La1 O6 Sb1 Sr2 [P2_1/c] by r²SCAN+U, at the ground state's structure -> estimated E_C − E_5d(Ce³⁺) 0.04 eV
Al1 F1 O4 Sr3 [I4/mcm] by PBEsol, at the ground state's structure -> estimated E_C − E_5d(Ce³⁺) 0.75 eV